DFT results

r2SCAN gives Heusler Ni2HfAl (space group Fm-3m) a volume of the conventional unit cell of 219.7 Å³ and a number of formula units Z of 4.